Computed values

Bi₂Te₃ (bismuth(III) telluride) (C2/m)
functional: r2SCAN+SOC
remark: The undoped crystal's own electrons and holes change the coefficient by 10 μV/K or more up to 10¹⁹ per cm³ at 300 K, up to 10²⁰ at 600 K and up to 10²⁰ at 900 K, and the second set's often at heavier doping and lower temperature too. Those values, of which some even have their sign reversed, hang on the gap, and on giving electrons and holes the same relaxation time. r2SCAN usually makes a gap too narrow. HSE06 gives these bands a gap of 0.13 eV
Seebeck coeff. (intrinsic, 3rd most conductive direction, 300 K): 72 μV K⁻¹
Seebeck coeff. (intrinsic, 3rd most conductive direction, 600 K): 44 μV K⁻¹
Seebeck coeff. (intrinsic, 3rd most conductive direction, 900 K): 18 μV K⁻¹

Pb3SnTe4 (Pm-3m)
functional: r2SCAN+rVV10
crystal density: 7.72 g/cm³
E_hull (compound itself excluded from the hull): 5 meV per atom
cohesive energy of the solid: 3.28 eV per atom

ordered ZnS₀.₂₅Se₀.₅Te₀.₂₅ (R3m)
functional: PET-OMAD-S (machine-learned potential)
formation energy: -0.37 eV per atom

La4CoRh (C2/m)
functional: DFT (r2SCAN)
C44: 15.6 GPa
C55: 14.4 GPa
C66: 10.0 GPa
C15: -5.8 GPa
C25: 2.9 GPa
C35: -8.4 GPa